With r2SCAN+U, we obtain for NaNiCr(PO4)2 (space group Cm) (temperature: 300) a r2SCAN+U BTE 4ph share of heat-carrying phonon scattering at T = 300 K of 17.3 % and a MFP above which phonons contribute half of κ<sub>L</sub> at 300 K from the Boltzmann transport equation with r²SCAN+U of 26.1 nm.